{"compound": "KFe2Se3", "space_group": "Cmcm", "method": "r²SCAN", "mean vibrational wavenumber of the K sublattice [cm^-1]": 68, "mean vibrational wavenumber of the Fe sublattice [cm^-1]": 205, "mean vibrational wavenumber of the Se sublattice [cm^-1]": 133}
{"compound": "Cl₈CrGe₂Tl", "space_group": "No. 147", "method": "r2SCAN+U+rVV10", "saturation magnetisation μ_0M_s [T]": 0.12}
{"compound": "orthorhombic FeAl₆(001)/triclinic In₄Sn₃O₁₂(001) interface", "method": "r2SCAN+rVV10", "remark": "this method failed a lab check: work of separation", "work of separation [J/m²]": 3.09}
{"compound": "Co2NiPt3", "space_group": "Cmmm", "method": "r²SCAN", "ρλ product along the least favorable axis [×10⁻¹⁶ Ω m²]": 10.5, "spin polarization of the current [%]": 60}
{"compound": "Ba₂O₁₀W₃", "space_group": "No. 12", "method": "r²SCAN", "ρ_calc [g/cm3]": 8.07, "E_compound − E_competing phases [meV atom⁻¹]": 53, "cohesive energy [eV atom⁻¹]": 6.43, "density of states at the Fermi level [per eV per atom]": 0.04}
{"compound": "delafossite CuScO2", "space_group": "R-3m", "method": "GGA-PBEsol", "C44 [GPa]": 19.71, "Voigt-Reuss-Hill Poisson ratio ν_VRH": 0.357, "longitudinal acoustic velocity (polycrystalline average) [km s⁻¹]": 6.747, "shear sound speed (polycrystalline) [km s⁻¹]": 3.184, "Debye temperature from elastic constants [K]": 459.3}
{"compound": "Bi₃Pd₁₂Ti", "space_group": "No. 123", "method": "r²SCAN", "DOS(EF) [per eV per atom]": 0.73}
{"compound": "LaOSb", "space_group": "No. 139", "method": "r²SCAN", "bare Drude plasma energy [eV]": 5.43, "smallest eigenvalue of the unscreened plasma frequency tensor [eV]": 0.82, "position of the lowest plasmon resonance [eV]": 13.41, "plasmonic figure of merit −ε′/ε″ at 633 nm": 1.6, "absorptance averaged over the solar spectrum in the opaque limit [%]": 42}
{"compound": "Hf2AuP", "space_group": "R-3m", "method": "r²SCAN", "asymmetry parameter η of the Hf EFG tensor": 0.00, "electric field gradient Vzz at P [×10²¹ V/m²]": 0.10, "asymmetry parameter η of the P EFG tensor": 0.00}
{"compound": "beta-silver bismuth selenide", "system": "F-on-Se substitution (F_Se), in the growth environment that most promotes this defect", "method": "r2SCAN with HSE06 band edges", "formation energy E_f of the defect with charge +1 for a Fermi level at the top of the valence band [eV]": 0.54, "formation energy E_f of the defect with charge 0 for a Fermi level at the top of the valence band [eV]": 1.26, "formation energy E_f of the defect with charge -1 for a Fermi level at the top of the valence band [eV]": 2.13}
{"compound": "sidorenkite (sodium manganese carbonophosphate)", "method": "r2SCAN+U", "stiffness coefficient c44 [GPa]": 3.4, "stiffness coefficient c55 [GPa]": 37.1, "stiffness coefficient c66 [GPa]": 26.6, "stiffness coefficient c15 [GPa]": -6.5, "stiffness coefficient c25 [GPa]": -3.1, "stiffness coefficient c35 [GPa]": -1.6}
{"compound": "C₆HfSi₂Ti₃", "space_group": "No. 156", "system": "biaxial ε∥ = +0.75%, (0001) plane", "method": "GGA-PBEsol", "lowest Γ-point phonon frequency excluding acoustic modes (imaginary reported as negative) [cm^-1]": 37.08}
{"compound": "Pm-3m RuAl(100) on Fddd TiGe2(001), fit 4", "method": "r2SCAN+rVV10", "work of separation [J/m²]": 5.10, "shortest nearest-neighbor distance across the interface [Å]": 2.27, "junction contact potential [eV]": 0.355}
{"compound": "Al₂CS", "space_group": "No. 166", "system": "temperature: 300", "method": "r2SCAN+rVV10", "lattice thermal conductivity along [001] at room temperature obtained by solving the BTE with r2SCAN force constants [W/m-K]": 3.71}
{"compound": "AgBSe₂", "space_group": "No. 122", "method": "r2SCAN+rVV10", "computed bandgap energy [eV]": 2.06}
{"compound": "La₂Mg₂Zn₁₅", "space_group": "No. 166", "method": "r²SCAN", "Im ε_inter at ħω = 3 eV": 13, "Im ε_inter at ħω = 5 eV": 5.4}